{"formula": "Ga2Al4P3Sb3", "sg": "Pmm2", "xc": "AM05", "directionally averaged hole effective mass (harmonic mean) [mₑ]": 0.189, "total energy minus that of the P-4m2 configuration in which 22% of pairs are unlike [meV per atom]": 0.776}
{"formula": "Ti3CuZn2", "sg": "P4/mmm", "xc": "DFT-r2SCAN", "copper electric field gradient (V_zz) [×10²¹ V/m²]": -3.45, "η_Q(Cu)": 0.00, "magnitude of the Cu quadrupole coupling constant [MHz]": 18.3, "highest-frequency Cu NQR line [MHz]": 9.17, "zinc electric field gradient (V_zz) [×10²¹ V/m²]": -4.35, "η_Q(Zn)": 0.00}